Simulation summary

BrClLuS2Sc in Pmm2 was studied in HSE06+D3, where its conventional cell volume (Z = 1) equals 159.3 Å³ and its volume per atom equals 26.54 Å³.